DFT results

DFT (r2SCAN) predicts that the Ca-Pd-Cu-Al compound Ca2Pd3CuAl4 (space group P-4m2, No. 115) has a shear modulus of 18.1 GPa, a Young's modulus of 50.9 GPa, a Poisson ratio of 0.41, a density of 5.07 g/cm³, a hydrostatic bulk modulus of 90.5 GPa and a universal anisotropy index of 0.63.
CHGNet 0.3.0 (machine-learned potential) gives ordered Co3Al0.5Ga0.5 (space group P4/mmm, No. 123) (under biaxial strain of +0.75% in the (110) plane) (remark: doubtful: it relaxed to a cell whose proportions differ from the given one's by over 8%) a volume of 11 Å³/atom.
DFT (r2SCAN) predicts that CaCo2GeN(110) (space group Cmcm, No. 63) has a work function of 2.8 eV.
BEEF-vdW predicts that sodium digermanate (space group C2/m, No. 12) (remark: doubtful: it includes the strain energy of another functional's geometry) has an energy of formation of -1.6 eV/atom.
DFT (r2SCAN) gives the Sc-Ag-Al compound Sc3Ag2Al4 (space group C2/m, No. 12) a volume of 19 Å³/atom.
r2SCAN+rVV10 predicts that ordered Mg0.75Cd0.25Te (space group P-4m2, No. 115) has a hole mass (in the ab plane) of 0.81 m_e and a hole mass (along c) of 1.3 m_e.
DFT (r2SCAN) predicts that lutetium oxide (space group P-3m1, No. 164) (P = 8 GPa) has a lowest optical phonon at the zone centre (negative if imaginary) of 109.8 cm⁻¹, a mean electronic relative permittivity of 4.276, a long-wavelength refractive index (mean over directions) of 2.068 and a birefringence (extraordinary less ordinary index) of -0.040. Experimentally, Lu2O3 (Ia-3) at ambient pressure has an electronic permittivity of 4 and a refractive index of 1.93 (ceramic, at 532 nm).
DFT (r2SCAN) gives the V-In compound V3In (space group Cmcm, No. 63) a largest atomic moment of 1.19 μB, a magnetisation of 0.00 T and a size of the spin polarisation at Fermi level of 0.00 %.
DFT (r2SCAN) predicts that the Sc-Mg-Ga compound Sc3MgGa12 (space group P4/mmm, No. 123) has a field gradient Vzz (Mg) of 0.33 ×10²¹ V/m², a field gradient's asymmetry (Mg) of 0.00, a quadrupole coupling size (Mg) of 1.58 MHz and a highest NQR line (Mg) of 0.474 MHz.
PET-OMAD-S (machine-learned potential) predicts that ordered CdGe0.5Si0.5As2 (space group I-4, No. 82) (P = 6 GPa) has a lowest optical phonon at the zone centre (negative if imaginary) of 20.31 cm⁻¹.
DFT (r2SCAN) predicts that MoB-type tungsten monoboride(101) (outermost layer B, subsurface B) has a work function of 4.8 eV.
DFT (r2SCAN) predicts that TlSc3(BO3)4 (space group R32, No. 155) has an electron mass (in the ab plane) of 0.70 m_e and an electron mass (along c) of 1.1 m_e.